First-principles data

- Ba-Ag-Ga compound BaAg$_{3}$Ga [No. 42]: r2SCAN λ$_{dip}$ (reflectance) 560 nm, reflectance at the dip 61 %
- ScRhCuSn [F-43m]: r2SCAN λ$_{dip}$ (reflectance) 400 nm, reflectance at the dip 36 %
- MnPd2Cu [Fm-3m]: r2SCAN λ$_{dip}$ (reflectance) 440 nm, reflectance at the dip 47 %
- Mg-Hf-Pd-In compound MgHfPdIn [No. 216]: r2SCAN λ$_{dip}$ (reflectance) 420 nm, reflectance at the dip 33 %
- ordered Mg$_{0.375}$Zn$_{0.625}$ [No. 65]: r2SCAN λ$_{dip}$ (reflectance) 720 nm, reflectance at the dip 83 %
- cubic lutetium dihydride: r2SCAN λ$_{dip}$ (reflectance) 650 nm, reflectance at the dip 1 %
- Ba2AuZn5 [Cmcm]: r2SCAN λ$_{dip}$ (reflectance) 410 nm, reflectance at the dip 51 %
- Rh-Ti-In compound Rh$_{2}$TiIn [No. 225]: r2SCAN λ$_{dip}$ (reflectance) 560 nm, reflectance at the dip 42 %
- Mg-Pt-Zn compound MgPtZn$_{2}$ [No. 225]: r2SCAN λ$_{dip}$ (reflectance) 490 nm, reflectance at the dip 22 %
- HfZrPt4Al2 [P-6m2]: r2SCAN λ$_{dip}$ (reflectance) 560 nm, reflectance at the dip 35 %
- manganese germanide MnGe$_{2}$ [No. 140]: r2SCAN λ$_{dip}$ (reflectance) 560 nm, reflectance at the dip 53 %
- Sr-Ca-Pd compound SrCa$_{3}$Pd [No. 221]: r2SCAN λ$_{dip}$ (reflectance) 400 nm, reflectance at the dip 32 %
- Mg-Ga-Sn compound Mg$_{6}$Ga$_{5}$Sn [No. 65]: r2SCAN λ$_{dip}$ (reflectance) 690 nm, reflectance at the dip 67 %
- AuIr3La8Te4 [R-3m, rhombohedral]: r²SCAN+rVV10 λ$_{dip}$ (reflectance) 720 nm, reflectance at the dip 23 %
- TiTaTe4 [P-3m1]: r²SCAN+rVV10 λ$_{dip}$ (reflectance) 470 nm, reflectance at the dip 31 %
- Mg-Zr-Ni compound MgZrNi$_{2}$ [No. 123]: r2SCAN λ$_{dip}$ (reflectance) 580 nm, reflectance at the dip 43 %
- Ta-Rh compound Ta$_{4}$Rh$_{3}$ [No. 191]: r2SCAN λ$_{dip}$ (reflectance) 440 nm, reflectance at the dip 59 %
- lanthanum yttrium copper arsenide LaYCu$_{2}$As$_{4}$ [No. 99]: r2SCAN λ$_{dip}$ (reflectance) 480 nm, reflectance at the dip 39 %
- Ti-Rh-Zn compound Ti$_{3}$Rh$_{2}$Zn [No. 123]: r2SCAN λ$_{dip}$ (reflectance) 470 nm, reflectance at the dip 41 %
- La-Pd-Zn compound La$_{3}$PdZn$_{2}$ [No. 123]: r2SCAN λ$_{dip}$ (reflectance) 580 nm, reflectance at the dip 55 %
- Sc-Hf-Rh-Cu compound ScHfRhCu [No. 216]: r2SCAN λ$_{dip}$ (reflectance) 460 nm, reflectance at the dip 28 %
- scandium aluminum silicide Sc$_{2}$AlSi [No. 38]: r2SCAN λ$_{dip}$ (reflectance) 570 nm, reflectance at the dip 43 %
- Pb8Te [I4/mmm]: r2SCAN λ$_{dip}$ (reflectance) 530 nm, reflectance at the dip 67 %
- hafnium aluminum silicide Hf$_{2}$Al$_{3}$Si$_{2}$ [No. 12]: r2SCAN λ$_{dip}$ (reflectance) 550 nm, reflectance at the dip 52 %
- Mn7AuN2 [P4/mmm]: r2SCAN λ$_{dip}$ (reflectance) 480 nm, reflectance at the dip 42 %
- AgAu$_{2}$BaIn$_{3}$Y$_{2}$ [No. 38]: r2SCAN λ$_{dip}$ (reflectance) 520 nm, reflectance at the dip 52 %
- ordered Sc$_{3}$AsTe$_{0.5}$S$_{1.5}$ [No. 12]: r2SCAN λ$_{dip}$ (reflectance) 670 nm, reflectance at the dip 26 %
- zirconium nitride Zr$_{4}$N$_{3}$ [No. 12]: r2SCAN λ$_{dip}$ (reflectance) 700 nm, reflectance at the dip 55 %
- Ta-Co-Cu compound TaCo$_{2}$Cu [No. 123]: r2SCAN λ$_{dip}$ (reflectance) 520 nm, reflectance at the dip 60 %
- Cr-Pt-Zn compound CrPtZn$_{2}$ [No. 225]: r2SCAN λ$_{dip}$ (reflectance) 500 nm, reflectance at the dip 47 %
- Sr-Pd-Au compound Sr$_{6}$PdAu$_{5}$ [No. 65]: r2SCAN λ$_{dip}$ (reflectance) 720 nm, reflectance at the dip 39 %
- Ca-Y-Rh-Ga compound CaYRh$_{2}$Ga [No. 44]: r2SCAN λ$_{dip}$ (reflectance) 530 nm, reflectance at the dip 45 %